r2SCAN+rVV10 gives C15H12Br2N2O3 (Cc) a NN H–N separation of 1.02 Å, a NN H–O separation of 1.02 Å, a NN C–H separation of 1.08 Å, a NN C–O separation of 1.23 Å, a NN C–N separation of 1.29 Å and a minimum C–C interatomic distance of 1.38 Å. r2SCAN+rVV10 predicts that Cs2NbSeS2 (C2/m) has a b-axis hole mass m_h,b of 1.3 m₀ and an effective hole mass along the crystallographic c axis of 11 m₀.